DFT results

BaVAsO6 (P312) by PET-OMAD-S (machine-learned potential) => minimum optical phonon frequency ω_min at the Γ point (imaginary modes negative) 36.25 cm⁻¹
Nd1 Se2 Tl1 (R-3m), carriers: holes by a model fitted to full electron-phonon transport (PBEsol, on bands fitted to HSE06's) => maximum p-type power factor (direction-averaged, from a model fitted to full matrix elements) 3.4 μW/(cm K²)
Cu2 S2 Se2 Sn1 Zn1 (Fmm2) by HSE06 => volume 21.8 Å^3/atom
Sc6Si5 (Ibam) by r²SCAN => shortest Sc–Si distance 2.62 Å
Al1 Ge1 Pt6 (P4/mmm) by r²SCAN => platinum 5d occupation number per atom 9.0, centre of gravity of the occupied Pt 5d states with respect to the Fermi energy -3.65 eV, aluminum 3p occupation number per atom 2.0, centre of gravity of the occupied Al 3p states with respect to the Fermi energy -5.28 eV, germanium 4s occupation number per atom 1.6, centre of gravity of the occupied Ge 4s states with respect to the Fermi energy -8.87 eV
NaSn2(PO4)3 (R-3c), Al on Sn's site by r2SCAN with HSE06 band edges (remark: further charges may be stable) => no-phonon line energy for electron trapping by the defect in charge state 0 3.61 eV, lattice reorganization energy λ (e⁻ capture, initial q = 0) 1.49 eV, mean phonon energy ħω for electron capture at q = 0 88 meV, lower bound on the Huang–Rhys factor S for electron capture in charge state 0 16.8, classical ΔEb for nonradiative electron capture at charge 0 0.76 eV, peak emission energy Eem for electron capture at charge 0 (if radiative) 2.12 eV
Y3As2P (P-3m1) by r²SCAN => bulk modulus K 84 GPa
B19 TiPt (Pmma), +2% equibiaxial strain in (001) by GGA-PBEsol => minimum optical phonon frequency ω_min at the Γ point (imaginary modes negative) 67.35 cm⁻¹
Lu1 Y1 (P-6m2), superlattice with a 3 + 3 repeat by GGA-PBEsol => enthalpy of formation 0.01 eV atom⁻¹
Pd4 Sn2 Sr3 (C2/m) by r²SCAN => single-crystal elastic constant C46 5.6 GPa
Na2CoSe2 (Ibam), at 300 K by r²SCAN => a-axis lattice thermal conductivity 1.5 W m-1 K-1, κL along b 1.0 W m-1 K-1, lattice part of the thermal conductivity along c 1.4 W m-1 K-1
Bi1 Cu6 Y12 (Im-3) by r²SCAN => G 21.9 GPa, E-modulus 58.1 GPa, Poisson's ratio (μ) 0.32, density 5.61 g/cm³, bulk modulus B 54.6 GPa, AU 0.55
Cd1 Dy2 Ge4 O12 (P-1) by r²SCAN => energy offset between the first and second valence bands 0.13 eV
wurtzite CdSe, N-for-Se substitution (N_Se) by HSE06 => charge-state transition level (0/-1) referenced to the VBM 0.44 eV, charge-state transition level (0/-1) under the CBM 1.15 eV
Pd2PtCd2O8 (C2/m), on the lattice of Pd2PtZn2O8 by HSE12 => calculated Eg (direct) 3.376 eV, median of the optical transition energies 6.765 eV
Ge3 V5 (I4/mcm) by r²SCAN => degree of current spin polarization (negative when minority-spin dominated) 0.00 %, ħω_p (minimum over directions) 0.93 eV, largest principal plasma frequency 1.22 eV, ρ × λ 72.2 10⁻¹⁶ Ω m², minimum ρλ over the transport axes 63.2 10⁻¹⁶ Ω m², worst-axis ρλ product 101.1 10⁻¹⁶ Ω m²
Ag1 F1 O4 (C2/m) by r2SCAN+rVV10 shifted to the HSE06 gap => long-wavelength limit of the optical refractive index n∞ 1.89, electronic part of the relative permittivity (εel) 3.57, refractive index at 589 nm 2.11, static electronic birefringence 0.293, birefringence (λ = 589 nm) 0.382, photon energy at which the direct absorption coefficient reaches 1 μm⁻¹ 2.49 eV
TlAlO2 (Fd-3m), electrons by r2SCAN + SOC => S (900 K, doping 1e+18 cm⁻³) -584 uV/K, S (900 K, doping 1e+19 cm⁻³) -389 uV/K, S (900 K, doping 1e+20 cm⁻³) -221 uV/K, S (900 K, doping 1e+21 cm⁻³) -150 uV/K
Pt10CdIn (Cmmm), +0.8% biaxial strain in the (001) plane by GGA-PBEsol => volume 15.6 Å^3/atom
Ce2InBr8 (C2/m) by r2SCAN+U => average Bader volume of Ce 21.4 Å3, average Bader volume of In 20.6 Å3, average Bader volume of Br 39.0 Å3
Cu3GaO6 (Pc) by r²SCAN => density 6.25 g/cm³, atomisation energy per atom 4.08 eV atom⁻¹
C8H11ClCoN3O5P (C2/m) by r2SCAN+rVV10 => magnetization M 0.10 μB per atom
monoclinic HfO2, O diffusion via vacancies, q=+2 by r²SCAN (remark: not checked against measurements) => migration barrier for the second-shortest hop (2.57 Å) 0.34 eV
Ca1 Cu9 Mg2 (R-3m) by r²SCAN => partial DOS of Ca 3d states at EF per eV and Ca atom 0.32, partial DOS of Cu 3d states at EF per eV and Cu atom 0.076